monoclinic Sr2LuOsO6 [No. 14]; r2SCAN meta-GGA; electron density of states mass: 1.8 m_e; effective density of conduction states at 300 K: 6.2e+19 per cm³; distance to the next conduction band of its spin: 0.44 eV; hole mass: 3.2 m_e; hole density of states mass: 4.7 m_e; effective density of valence states at 300 K: 2.5e+20 per cm³